Computed values

Task: estimate the r2SCAN meta-GGA result for Cu₂Cr₃SnS₈ (space group R-3m, rhombohedral).
Answer: heat of formation -0.80 eV per atom

Task: estimate the optB86b-vdW result for Bi₃SbSe₄Te₂ (space group Cm, monoclinic) (remark: doubtful: it includes the strain energy of another functional's geometry).
Answer: heat of formation -0.31 eV per atom